Simulation summary

With r²SCAN+rVV10, we obtain for AgS$_{2}$O$_{6}$F$_{2}$ (P$\bar{1}$) a layer thickness between outermost nuclei of 6.50 Å, a layer spacing in the crystal of 7.00 Å and a shortest contact between layers of 2.88 Å. Calculations on Ba$_{8}$Rh$_{3}$S (R$\bar{3}$m) with r²SCAN+rVV10 yield a layer thickness between outermost nuclei of 3.37 Å, a layer strain when freed of 0.2 %, a layer spacing in the crystal of 7.31 Å and a shortest contact between layers of 4.82 Å. With r²SCAN+U+rVV10, we obtain for LiMnBr$_{3}$ (P2$_{1}$/m) a layer thickness between outermost nuclei of 6.21 Å, a layer strain when freed of -0.1 %, a layer spacing in the crystal of 9.41 Å and a shortest contact between layers of 3.92 Å. With r²SCAN+rVV10, we obtain for ZrCl (R$\bar{3}$m) a layer thickness between outermost nuclei of 5.85 Å, a layer strain when freed of 0.0 %, a layer spacing in the crystal of 8.88 Å and a shortest contact between layers of 3.63 Å. Calculations on NiGeTe$_{4}$ (P2/m) with r²SCAN+rVV10 yield a layer thickness between outermost nuclei of 3.24 Å, a layer spacing in the crystal of 5.95 Å and a shortest contact between layers of 3.38 Å. Calculations on Ta$_{2}$CS$_{2}$ (R$\bar{3}$m) with r²SCAN+rVV10 yield a layer thickness between outermost nuclei of 5.57 Å, a layer strain when freed of 0.0 %, a layer spacing in the crystal of 8.60 Å and a shortest contact between layers of 3.58 Å.